DFT results

Ga₂AlIn₃P₃Sb₃ (P31c, #159) by N12 -> unit cell volume 639.8 Å³, number of atoms in the cell 24, volume per atom 26.66 Å³